SevenNet-l3i5 (machine-learned potential) gives skutterudite-type NiSb3 a unit-cell volume (32 atoms) of 788.3 Å³ and a volume per atom of 24.63 Å³.
r2SCAN predicts that KAg2VS4 (I-42m) has a unit-cell volume of 375.2 Å³ and a number of atoms in the cell of 16.
r2SCAN gives RhGeTe (P21/c) a unit-cell volume (12 atoms) of 241.3 Å³.
PBE gives Mo3Ti3CN5 (P3m1) a unit-cell volume (12 atoms) of 119.3 Å³ and a volume per atom of 9.942 Å³.
LAK predicts that OsCa3LiO6 (R-3c) has a unit-cell volume (hexagonal axes, 66 atoms) of 817.7 Å³ and a volume per atom of 12.39 Å³.
revPBE gives Pb2GeS2Se (P3m1) a unit-cell volume (6 atoms) of 159.9 Å³.
r²SCAN+rVV10 predicts that α-caesium lead triiodide (Pm-3m) has a unit-cell volume of 246.4 Å³ and a number of formula units Z of 1.
r²SCAN+SOC gives BiBaS2F (P4/nmm) a unit-cell volume of 249.4 Å³, a number of atoms in the cell of 10 and a volume per atom of 24.94 Å³.
PBE+D3 gives AlBNP (R3m) a unit-cell volume (hexagonal axes, 12 atoms) of 138.3 Å³.
PBEsol predicts that ordered Ba0.5Ca0.5TiO3 (P4/mmm) has a unit-cell volume (10 atoms) of 120.1 Å³ and a volume per atom of 12.01 Å³.
r2SCAN predicts that Pt2Ir (P-3m1) has a unit-cell volume (Z = 1) of 44.76 Å³.
r²SCAN+rVV10 gives ordered Ba0.5Ca0.5CO3 (P321) a unit-cell volume (30 atoms) of 393.3 Å³.
HISS predicts that wurtzite beryllium monoxide has a unit-cell volume of 27.04 Å³ and a number of formula units Z of 2.
r²SCAN+D4 predicts that Ge3Te2Se (P31m) has a unit-cell volume (Z = 1) of 179.5 Å³ and a volume per atom of 29.91 Å³.
mBEEF predicts that Pt2Co3Cu3 (C222) (remark: doubtful: the cell isn't fully relaxed) has a unit-cell volume (16 atoms) of 198.0 Å³ and a volume per atom of 12.37 Å³.
PBEsol predicts that BaBe2N2 (I4/mcm) has a unit-cell volume of 263.2 Å³ and a number of formula units Z of 4.
EAM (force field) predicts that AlAg4Au (Cmmm) (remark: doubtful: it relaxed to a cell whose proportions differ from the given one's by over 8%) has a unit-cell volume of 201.8 Å³ and a number of formula units Z of 2.
r2SCAN gives Sc2(HPO3)3 (P63/m) a unit-cell volume (34 atoms) of 468.5 Å³ and a volume per atom of 13.78 Å³.
MACE-MPA-0 (machine-learned potential) predicts that C40 tantalum digermanide has a unit-cell volume (Z = 3) of 145.8 Å³.
MACE-MPA-0 (machine-learned potential) predicts that Pd3Si (Pm-3m) has a unit-cell volume of 58.24 Å³ and a number of formula units Z of 1.
r2SCAN predicts that ZrCdK2O4 (P2/m) has a unit-cell volume of 119.2 Å³ and a number of formula units Z of 1.
PBEsol predicts that InZrHfMg (Pmmm) has a unit-cell volume (Z = 1) of 83.60 Å³ and a volume per atom of 20.90 Å³.
MACE-MPA-0+D3(BJ) (machine-learned potential) gives RhPS (P213) a unit-cell volume (Z = 4) of 183.8 Å³.
r2SCAN gives Ga2Pd2ScBa (P-3m1) a unit-cell volume of 133.0 Å³, a number of atoms in the cell of 6 and a volume per atom of 22.17 Å³.